With LDA (VWN), we obtain for Sr3PtAlIn2Sn2 (space group Amm2) (remark: doubtful: it includes the strain energy of another functional's geometry) an alloy formation enthalpy from the P-62m parent compounds Sr₃PtIn₃Sn₂ and Sr₃PtAl₃Sn₂ of -3.065 meV atom⁻¹.